According to PBEsol+U+V, orthorhombic NdFeO3 (element: Fe) has a mean U by linear response of 6.20 eV, a mean V to the ligands by linear response of 0.91 eV and a d share of the valence-band top by PBEsol+U+V of 13 %.